Simulation summary

BaMgP2S6 (P21); GGA-PBE; unit cell volume 491.6 Å³; number of atoms in the cell 20; volume per atom 24.58 Å³
Pt₅Pd₂Co (No. 69); r²SCAN; unit cell volume (32 atoms) 473.6 Å³; volume per atom 14.80 Å³
HfS₃ (hafnium trisulfide) (No. 11); rVV10; unit cell volume (8 atoms) 168.1 Å³
In₂Sc₃Mg (No. 123); r²SCAN; unit cell volume (Z = 1) 134.6 Å³
VRb₃Se₄ (No. 217); rVV10; unit cell volume 545.4 Å³; number of atoms in the cell 16
InGa2N2As (Imm2); GGA-PBEsol; unit cell volume (12 atoms) 190.9 Å³; volume per atom 15.91 Å³
Ti₂SrCaO₆ (No. 123); MACE-MPA-0+D3(BJ) (machine-learned potential); unit cell volume 117.8 Å³; number of formula units Z 1
ordered MgS₀.₅Te₀.₅ (No. 123); PET-OMAD-S (machine-learned potential); unit cell volume 87.25 Å³; number of atoms in the cell 4
NaZn4As3 (P-3m1); r²SCAN; unit cell volume (Z = 1) 165.2 Å³
FeCuLa₂O₆ (No. 148); HSE; unit cell volume (hexagonal axes, Z = 3) 351.3 Å³
ZnTa₄C₂P (No. 187); r²SCAN; unit cell volume (Z = 1) 111.0 Å³
BiSnCuSb (No. 6); GGA-PBEsol; unit cell volume 241.3 Å³; number of atoms in the cell 8
Co₂Mg₇O₉ (No. 65); HSE; unit cell volume (72 atoms) 672.5 Å³; volume per atom 9.340 Å³
double perovskite NbScBa₂O₆; GGA-PBEsol; unit cell volume 553.7 Å³; number of atoms in the cell 40
cotunnite-type TiO2 (Pnma); r²SCAN; unit cell volume (Z = 4) 102.4 Å³; volume per atom 8.530 Å³
FeHfNO (No. 160); GGA-PBEsol; unit cell volume (hexagonal axes, Z = 3) 129.7 Å³
Pd3Sn (R-3m); r²SCAN; unit cell volume (hexagonal axes, 12 atoms) 192.2 Å³
CoZr₂As₂ (No. 194); SevenNet-l3i5 (machine-learned potential); unit cell volume (10 atoms) 176.9 Å³
Mg3Pd2Cu (P4/mmm); HSE; unit cell volume 94.88 Å³; number of formula units Z 1
In₂MgY (No. 123); r²SCAN; unit cell volume (4 atoms) 95.84 Å³
BiSeI (bismuth selenoiodide) (No. 62); r²SCAN; unit cell volume (Z = 4) 420.8 Å³
RhCeAs (No. 62); GGA-PBE; unit cell volume (12 atoms) 243.4 Å³; volume per atom 20.28 Å³
Cs2NaAgF6 (Fm-3m); PET-MAD-S 1.6 (machine-learned potential); unit cell volume 696.0 Å³; number of atoms in the cell 40
Fe₄Nb₇Ge₂ (No. 12); r²SCAN; unit cell volume (Z = 2) 397.5 Å³
fluorite cadmium fluoride (No. 225); SevenNet-0 (machine-learned potential); unit cell volume (12 atoms) 164.9 Å³; volume per atom 13.74 Å³
γ-nitrogen; PET-MAD-S 1.6+D3(BJ) (machine-learned potential); unit cell volume 86.37 Å³; number of atoms in the cell 4
Fe₄ZrSr (No. 216); GGA-PBE; unit cell volume (Z = 4) 390.7 Å³
post-perovskite MgGeO3 (Cmcm); rigid-ion Morse (force field); unit cell volume 187.9 Å³; number of atoms in the cell 20
NbBr₅ (niobium pentabromide) (No. 2); LAK; unit cell volume 387.1 Å³; number of formula units Z 2
Pd₂Ac₂O₇ (No. 227); r²SCAN; unit cell volume 1235 Å³; number of formula units Z 8; volume per atom 14.03 Å³
AgSc₅SeS₇ (No. 160); HSE; unit cell volume (hexagonal axes, Z = 3) 945.7 Å³; volume per atom 22.52 Å³
Li2O (Fm-3m); r²SCAN; unit cell volume 98.75 Å³; number of formula units Z 4